Calculations on monoclinic GeAs (evaluated at temperature T = 300 K) with r²SCAN+rVV10 yield a median group velocity of heat-carrying phonons along the direction of highest thermal conductivity of 1.9 km/s and a median τph (heat carriers, highest-κ direction) of 36 ps.